DFT results

We ran r²SCAN on Pb₂CdSnTe₄ (Cmmm) and found that its unit cell volume (Z = 2) is 522.0 Å³ and its volume per atom is 32.62 Å³.